Computed values

| Formula | Space group | System | Functional | Result |
|---|---|---|---|---|
| sinoite (N2OSi2) | - | hydrogen–phosphorus complex (H(i)–P(Si)) | HSE06 | transition level above valence band (0/-2) 5.25 eV; transition level below conduction band (0/-2) 1.36 eV |
| Ga17As15 | I-43m | - | r2SCAN+rVV10 | volume 22.6 Å³ per atom |